Computed values

With r²SCAN+U+rVV10, we obtain for Ba2CrCl6 [P21/c] a formation energy from the elements of -2.42 eV/atom.

Calculations on La2RuGaSb [P4/mmm] with DFT-HSE06 (remark: doubtful: it includes the strain energy of another functional's geometry) yield a formation energy from the elements of -0.79 eV/atom.

Calculations on Y6N5F [C2/m] with DFT-r2SCAN yield a formation energy from the elements of -2.11 eV/atom.

Calculations on Ca3Ga2Si2 [Immm] with DFT-r2SCAN yield a formation energy from the elements of -0.61 eV/atom.